DFT results

Ge2H6O2S (Cmcm); DD-r²SCANH; theoretical min. direct gap: 6.104 eV
SrRuO3 (P21/m), at a temperature of 600 K; r2SCAN; phonon frequency below which 50% of the heat is carried: 77 cm-1; phonon frequency below which 90% of the heat is carried: 249 cm-1
TmBi (Fm-3m), holes; r²SCAN with spin–orbit coupling (remark: The undoped crystal's own electrons and holes change the coefficient by 10 μV/K or more up to 10²¹ per cm³ at 300 K, up to 10²¹ at 600 K and up to 10²¹ at 900 K, and the second set's often at heavier doping and lower temperature too. Those values, of which some even have their sign reversed, hang on the overlap, and on giving electrons and holes the same relaxation time. r2SCAN can close a real gap. In the DFT code and without spin-orbit coupling, HSE06 gives these bands no gap); thermoelectric power (TEP) at 300 K with doping of 1e+18 per cubic centimetre: -6 μV/K; thermoelectric power (TEP) at 300 K with doping of 1e+19 per cubic centimetre: -6 μV/K; thermoelectric power (TEP) at 300 K with doping of 1e+20 per cubic centimetre: -6 μV/K; thermoelectric power (TEP) at 300 K with doping of 1e+21 per cubic centimetre: -1 μV/K
C14H28N2O8 (P-1); r²SCAN+rVV10; C45: 6.7 GPa; C46: -1.7 GPa; C56: -1.0 GPa
Cr2Co3Ir3 (Amm2); r2SCAN; N(E_F): 0.83 per eV per atom
AgCuZnSnTe4 (I-4), at a temperature of 300 K; r²SCAN+rVV10; median heat-carrier MFP: 100 nm; median velocity of the phonons responsible for heat conduction: 1.7 km s⁻¹; median τ_ph (heat carriers): 60 ps
KLiBeF4 (P63); r2SCAN; EFG tensor eigenvalue V_zz for K: -1.85 ×10²¹ V/m²; η of the EFG at K: 0.00; K quadrupolar coupling constant C_Q (absolute value): 2.70 MHz; maximum potassium nuclear quadrupole resonance (NQR) frequency: 1.35 MHz; EFG tensor eigenvalue V_zz for Li: 0.054 ×10²¹ V/m²; η of the EFG at Li: 0.00
TiPd6Au (P4/mmm); r2SCAN; real part ε_1 of the complex permittivity for 633 nm light: -9.8; ε_2 at 633 nm: 43